Calculated properties

## GaPd6Sr2P (space group R-3m, no. 166)
r2SCAN meta-GGA results
Ga NQCC (absolute value): 70.0 MHz
frequency of the uppermost Ga NQR line: 35.0 MHz
principal EFG component V_zz at the P site: 2.78 ×10²¹ V/m²
P quadrupolar asymmetry parameter η_Q: 0.00

## Pt2PdCa2 (space group C2/c, no. 15)
r2SCAN meta-GGA results
Pd NQCC (absolute value): 109 MHz
frequency of the uppermost Pd NQR line: 31.9 MHz

## TaCrLa2N5 (space group P2_1, no. 4)
r2SCAN meta-GGA results
Ta NQCC (absolute value): 1854 MHz
frequency of the uppermost Ta NQR line: 389 MHz

## ULiCsBr6 (space group P-31c, no. 163)
r2SCAN+U results
Li NQCC (absolute value): 0.0069 MHz
frequency of the uppermost Li NQR line: 0.0035 MHz
principal EFG component V_zz at the Br site: 8.48 ×10²¹ V/m²
Br quadrupolar asymmetry parameter η_Q: 0.68
Br NQCC (absolute value): 63.3 MHz
frequency of the uppermost Br NQR line: 34.0 MHz

## AlZn2Pt2PdZr3 (space group Amm2, no. 38)
r2SCAN meta-GGA results
Zn NQCC (absolute value): 5.31 MHz
frequency of the uppermost Zn NQR line: 1.45 MHz
Al quadrupolar asymmetry parameter η_Q: 0.99
Al NQCC (absolute value): 1.86 MHz
frequency of the uppermost Al NQR line: 0.492 MHz

## Sn2Ta2ZrHf (space group I4mm, no. 107)
r2SCAN meta-GGA results
Zr NQCC (absolute value): 30.2 MHz
frequency of the uppermost Zr NQR line: 9.07 MHz
principal EFG component V_zz at the Ta site: -14.6 ×10²¹ V/m²
Ta quadrupolar asymmetry parameter η_Q: 0.01
Ta NQCC (absolute value): 1120 MHz
frequency of the uppermost Ta NQR line: 240 MHz

## Ba2LaAlTe5 (space group Cmc21)
r2SCAN+rVV10 results
Al NQCC (absolute value): 5.10 MHz
frequency of the uppermost Al NQR line: 1.52 MHz

## Ta2La2SrN6 (space group I4/mmm, no. 139)
r2SCAN meta-GGA results
La NQCC (absolute value): 73.7 MHz
frequency of the uppermost La NQR line: 15.8 MHz
principal EFG component V_zz at the Ta site: 53.2 ×10²¹ V/m²
Ta quadrupolar asymmetry parameter η_Q: 0.00
Ta NQCC (absolute value): 4075 MHz
frequency of the uppermost Ta NQR line: 873 MHz

## ZrNiAl5 (space group P4/mmm)
r2SCAN meta-GGA results
Ni NQCC (absolute value): 6.04 MHz
frequency of the uppermost Ni NQR line: 3.02 MHz

## Np2AsON (space group P3m1, no. 156)
r2SCAN meta-GGA results
O NQCC (absolute value): 1.07 MHz
frequency of the uppermost O NQR line: 0.321 MHz
principal EFG component V_zz at the N site: -0.57 ×10²¹ V/m²
N quadrupolar asymmetry parameter η_Q: 0.00
N NQCC (absolute value): 0.280 MHz
frequency of the uppermost N NQR line: 0.210 MHz

## Al5Ni2La (space group Immm, no. 71)
r2SCAN meta-GGA results
Ni NQCC (absolute value): 6.79 MHz
frequency of the uppermost Ni NQR line: 3.64 MHz

## Pt4Ti2ZrSb4 (space group I-42m, no. 121)
r2SCAN meta-GGA results
Ti NQCC (absolute value): 4.77 MHz
frequency of the uppermost Ti NQR line: 1.02 MHz

## NiSbP (space group P21/c)
r2SCAN meta-GGA results
Sb NQCC (absolute value): 97.4 MHz
frequency of the uppermost Sb NQR line: 27.3 MHz
principal EFG component V_zz at the P site: 3.67 ×10²¹ V/m²
P quadrupolar asymmetry parameter η_Q: 0.30

## C13H8ClF2NO (space group P-1, no. 2)
r2SCAN+rVV10 results
N NQCC (absolute value): 3.43 MHz
frequency of the uppermost N NQR line: 2.89 MHz
principal EFG component V_zz at the Cl site: 36.4 ×10²¹ V/m²
Cl quadrupolar asymmetry parameter η_Q: 0.13
Cl NQCC (absolute value): 71.8 MHz
frequency of the uppermost Cl NQR line: 36.0 MHz

## ZnCo2Ti (space group P4/mmm, no. 123)
r2SCAN meta-GGA results
Co NQCC (absolute value): 20.4 MHz
frequency of the uppermost Co NQR line: 4.37 MHz
principal EFG component V_zz at the Zn site: -1.49 ×10²¹ V/m²
Zn quadrupolar asymmetry parameter η_Q: 0.00
Zn NQCC (absolute value): 4.39 MHz
frequency of the uppermost Zn NQR line: 1.32 MHz

## Sr2MgPt3Sb4 (space group P-4m2)
r2SCAN meta-GGA results
Mg NQCC (absolute value): 2.67 MHz
frequency of the uppermost Mg NQR line: 0.802 MHz